Q: What does r2SCAN give for TiHoGe (P4/nmm, no. 129)?
A: The absolute value of eQV_zz/h at the germanium nucleus is 6.59 MHz and the highest zero-field quadrupole resonance frequency of the Ge nuclei is 1.10 MHz.

Q: What does r2SCAN give for Ga4Ir2Ru (I4/mmm, no. 139)?
A: The absolute value of eQV_zz/h at the gallium nucleus is 39.0 MHz and the highest zero-field quadrupole resonance frequency of the Ga nuclei is 19.5 MHz.

Q: What does r2SCAN give for InPdEu (P-62m, no. 189)?
A: The absolute value of eQV_zz/h at the indium nucleus is 8.35 MHz and the highest zero-field quadrupole resonance frequency of the In nuclei is 1.39 MHz.

Task: estimate the r2SCAN+rVV10 result for CuCeBaSeS2 (Cmcm, no. 63).
Answer: absolute value of eQV_zz/h at the copper nucleus 12.0 MHz, highest zero-field quadrupole resonance frequency of the Cu nuclei 6.28 MHz, principal component of the electric field gradient at the selenium site -10.5 ×10²¹ V/m², Se quadrupolar asymmetry parameter η_Q 0.84, principal component of the electric field gradient at the sulfur site 5.26 ×10²¹ V/m² and S quadrupolar asymmetry parameter η_Q 0.01

Q: What does r2SCAN+U give for MnNiMg30O32 (P4/mmm, no. 123)?
A: The absolute value of eQV_zz/h at the manganese nucleus is 4.44 MHz and the highest zero-field quadrupole resonance frequency of the Mn nuclei is 1.33 MHz.

Q: What does r2SCAN give for Sn5La2Ge (I4mm, no. 107)?
A: The absolute value of eQV_zz/h at the germanium nucleus is 29.8 MHz and the highest zero-field quadrupole resonance frequency of the Ge nuclei is 4.96 MHz.

Task: estimate the r2SCAN result for Zr3Co2B2N3 (I4/mmm, no. 139).
Answer: absolute value of eQV_zz/h at the boron nucleus 0.277 MHz and highest zero-field quadrupole resonance frequency of the B nuclei 0.138 MHz

Q: What does r2SCAN give for TiBa2OF6 (Cc, no. 9)?
A: The absolute value of eQV_zz/h at the oxygen nucleus is 0.780 MHz and the highest zero-field quadrupole resonance frequency of the O nuclei is 0.233 MHz.

Q: What does r2SCAN give for AlNi6La2 (P-3m1, no. 164)?
A: The absolute value of eQV_zz/h at the nickel nucleus is 17.5 MHz, the highest zero-field quadrupole resonance frequency of the Ni nuclei is 9.52 MHz, the principal component of the electric field gradient at the aluminum site is -2.11 ×10²¹ V/m², the Al quadrupolar asymmetry parameter η_Q is 0.00, the absolute value of eQV_zz/h at the aluminum nucleus is 7.49 MHz and the highest zero-field quadrupole resonance frequency of the Al nuclei is 2.25 MHz.

Task: estimate the r2SCAN result for LiCaSb (Pnma).
Answer: absolute value of eQV_zz/h at the calcium nucleus 1.03 MHz, highest zero-field quadrupole resonance frequency of the Ca nuclei 0.219 MHz, principal component of the electric field gradient at the antimony site 4.77 ×10²¹ V/m², Sb quadrupolar asymmetry parameter η_Q 0.20, absolute value of eQV_zz/h at the antimony nucleus 62.6 MHz and highest zero-field quadrupole resonance frequency of the Sb nuclei 18.6 MHz

Q: What does r2SCAN give for Cu6CaGe2 (P4/mmm, no. 123)?
A: The absolute value of eQV_zz/h at the germanium nucleus is 34.9 MHz and the highest zero-field quadrupole resonance frequency of the Ge nuclei is 5.82 MHz.

Task: estimate the r2SCAN result for CuRhCaSr (Amm2, no. 38).
Answer: absolute value of eQV_zz/h at the calcium nucleus 2.06 MHz, highest zero-field quadrupole resonance frequency of the Ca nuclei 0.414 MHz, principal component of the electric field gradient at the rhodium site 2.00 ×10²¹ V/m², Rh quadrupolar asymmetry parameter η_Q 0.50, principal component of the electric field gradient at the copper site 4.26 ×10²¹ V/m² and Cu quadrupolar asymmetry parameter η_Q 0.91

Task: estimate the r2SCAN result for MnCr2Mo3B4 (Amm2, no. 38).
Answer: absolute value of eQV_zz/h at the manganese nucleus 6.63 MHz and highest zero-field quadrupole resonance frequency of the Mn nuclei 1.77 MHz

Task: estimate the r2SCAN result for NH4BPO4F (P213, no. 198).
Answer: absolute value of eQV_zz/h at the boron nucleus 0.143 MHz, highest zero-field quadrupole resonance frequency of the B nuclei 0.071 MHz, principal component of the electric field gradient at the phosphorus site -3.43 ×10²¹ V/m², P quadrupolar asymmetry parameter η_Q 0.00, principal component of the electric field gradient at the fluorine site 14.7 ×10²¹ V/m² and F quadrupolar asymmetry parameter η_Q 0.00

Q: What does r2SCAN give for Nb2O2F3 (C2/c, no. 15)?
A: The absolute value of eQV_zz/h at the oxygen nucleus is 0.887 MHz and the highest zero-field quadrupole resonance frequency of the O nuclei is 0.256 MHz.

Q: What does r2SCAN give for Hf2S (P-3m1)?
A: The absolute value of eQV_zz/h at the sulfur nucleus is 0.913 MHz and the highest zero-field quadrupole resonance frequency of the S nuclei is 0.456 MHz.

Q: What does r2SCAN give for NaH3F4 (R-3c, no. 167)?
A: The absolute value of eQV_zz/h at the hydrogen nucleus is 0.146 MHz and the highest zero-field quadrupole resonance frequency of the H nuclei is 0.112 MHz.

Q: What does r2SCAN give for SnYGe2 (P4/mmm, no. 123)?
A: The absolute value of eQV_zz/h at the germanium nucleus is 63.8 MHz and the highest zero-field quadrupole resonance frequency of the Ge nuclei is 10.5 MHz.

Task: estimate the r2SCAN result for Ba3ZrNb4O15 (P4bm).
Answer: absolute value of eQV_zz/h at the niobium nucleus 71.9 MHz and highest zero-field quadrupole resonance frequency of the Nb nuclei 12.0 MHz

Q: What does r2SCAN give for CuNbN2 (R-3m)?
A: The absolute value of eQV_zz/h at the niobium nucleus is 32.9 MHz, the highest zero-field quadrupole resonance frequency of the Nb nuclei is 5.49 MHz, the principal component of the electric field gradient at the nitrogen site is 1.01 ×10²¹ V/m², the N quadrupolar asymmetry parameter η_Q is 0.00, the absolute value of eQV_zz/h at the nitrogen nucleus is 0.498 MHz and the highest zero-field quadrupole resonance frequency of the N nuclei is 0.373 MHz.

Task: estimate the r2SCAN result for NbMgSrBaO6 (F-43m, no. 216).
Answer: absolute value of eQV_zz/h at the oxygen nucleus 1.75 MHz and highest zero-field quadrupole resonance frequency of the O nuclei 0.490 MHz

Task: estimate the r2SCAN result for In4CuPdSr2 (Amm2, no. 38).
Answer: absolute value of eQV_zz/h at the copper nucleus 8.37 MHz and highest zero-field quadrupole resonance frequency of the Cu nuclei 4.44 MHz

Task: estimate the r2SCAN result for CuRh3Sr2As4 (P-4m2, no. 115).
Answer: absolute value of eQV_zz/h at the copper nucleus 6.37 MHz and highest zero-field quadrupole resonance frequency of the Cu nuclei 3.19 MHz

Q: What does r2SCAN give for lithium metaborate dihydrate (Pbca, no. 61)?
A: The absolute value of eQV_zz/h at the boron nucleus is 0.221 MHz and the highest zero-field quadrupole resonance frequency of the B nuclei is 0.117 MHz.

Task: estimate the r2SCAN result for LaBaSi2 (Cmcm, no. 63).
Answer: absolute value of eQV_zz/h at the lanthanum nucleus 52.3 MHz, highest zero-field quadrupole resonance frequency of the La nuclei 11.2 MHz, principal component of the electric field gradient at the silicon site 2.72 ×10²¹ V/m² and Si quadrupolar asymmetry parameter η_Q 0.74

Task: estimate the r2SCAN result for Y4Pd2Cu (R-3m).
Answer: absolute value of eQV_zz/h at the copper nucleus 2.03 MHz and highest zero-field quadrupole resonance frequency of the Cu nuclei 1.02 MHz

Task: estimate the r2SCAN result for GaCu2Se2S (Cc, no. 9).
Answer: absolute value of eQV_zz/h at the sulfur nucleus 10.5 MHz and highest zero-field quadrupole resonance frequency of the S nuclei 5.86 MHz

Q: What does r2SCAN+rVV10 give for TaMoS4 (Cmm2)?
A: The absolute value of eQV_zz/h at the molybdenum nucleus is 3.45 MHz and the highest zero-field quadrupole resonance frequency of the Mo nuclei is 1.03 MHz.

Q: What does r2SCAN give for In2PtMg (Cmcm, no. 63)?
A: The absolute value of eQV_zz/h at the indium nucleus is 91.1 MHz and the highest zero-field quadrupole resonance frequency of the In nuclei is 14.1 MHz.

Task: estimate the r2SCAN result for Co2Sr2P2N (C2/m, no. 12).
Answer: absolute value of eQV_zz/h at the cobalt nucleus 41.8 MHz, highest zero-field quadrupole resonance frequency of the Co nuclei 8.56 MHz, principal component of the electric field gradient at the phosphorus site -1.50 ×10²¹ V/m², P quadrupolar asymmetry parameter η_Q 0.88, principal component of the electric field gradient at the nitrogen site 0.80 ×10²¹ V/m² and N quadrupolar asymmetry parameter η_Q 0.95

Q: What does r2SCAN give for BaIn2Sn2 (I4/mmm)?
A: The absolute value of eQV_zz/h at the indium nucleus is 44.0 MHz, the highest zero-field quadrupole resonance frequency of the In nuclei is 7.33 MHz, the principal component of the electric field gradient at the tin site is 8.70 ×10²¹ V/m² and the Sn quadrupolar asymmetry parameter η_Q is 0.00.

Task: estimate the r2SCAN result for Ag2RuV (P4/nmm, no. 129).
Answer: absolute value of eQV_zz/h at the ruthenium nucleus 46.5 MHz and highest zero-field quadrupole resonance frequency of the Ru nuclei 14.0 MHz